| Formula | Space group | Method | Result |
|---|---|---|---|
| FeNi<sub>2</sub>CuN | P4/mmm, #123 | r²SCAN | E_above_hull 55 meV atom⁻¹; cohesion energy 4.57 eV/atom; D(E<sub>F</sub>) 0.53 per eV per atom; bare electronic specific heat coefficient γ 6.20 mJ/(mol K²); crystallographic density D<sub>x</sub> 7.97 g/cc |
| BaCuSn<sub>4</sub> | Cmcm, #63 | r²SCAN | E_above_hull 99 meV atom⁻¹; cohesion energy 3.42 eV/atom; D(E<sub>F</sub>) 0.41 per eV per atom; bare electronic specific heat coefficient γ 5.76 mJ/(mol K²); crystallographic density D<sub>x</sub> 6.97 g/cc; formation energy with SOC -0.252 eV/atom |
| MoCoNi<sub>3</sub> | Cm, #8 | r²SCAN | E_above_hull 66 meV atom⁻¹; cohesion energy 4.84 eV/atom; D(E<sub>F</sub>) 0.83 per eV per atom; bare electronic specific heat coefficient γ 9.75 mJ/(mol K²); crystallographic density D<sub>x</sub> 9.60 g/cc |
| Y2Pd4Ga3Sn | P-4m2 | r²SCAN | E_above_hull 47 meV atom⁻¹; cohesion energy 4.45 eV/atom; D(E<sub>F</sub>) 0.52 per eV per atom; bare electronic specific heat coefficient γ 12.3 mJ/(mol K²); crystallographic density D<sub>x</sub> 8.15 g/cc; formation energy with SOC -0.809 eV/atom |